Calculated properties

Task: estimate the DFT-r2SCAN result for CoPt4 (I4/mmm) (remark: the magnetic order is undecided).
Answer: net magnetic moment 3.36 μB per formula unit

Task: estimate the r2SCAN+rVV10 result for Tl3U3NpS8 (R-3m).
Answer: net magnetic moment 12.0 μB per formula unit

Q: What does DFT-r2SCAN give for ScZrMnB6 (Pbam)?
A: The net magnetic moment is 0.00 μB per formula unit.

Q: What does DFT-r2SCAN give for MgFe6Al6 (Immm)?
A: The net magnetic moment is 0.00 μB per formula unit.

Task: estimate the DFT-r2SCAN result for LiFeI4 (I-4).
Answer: net magnetic moment 0.00 μB per formula unit

Q: What does DFT-PBE give for tiemannite (mercuric selenide)?
A: The net magnetic moment is 0.00 μB per formula unit.

Task: estimate the DFT-r2SCAN result for Ag2ICl (R32).
Answer: net magnetic moment 0.00 μB per formula unit

Q: What does DFT-r2SCAN give for Li3TlCl6 (R3)?
A: The net magnetic moment is 0.00 μB per formula unit.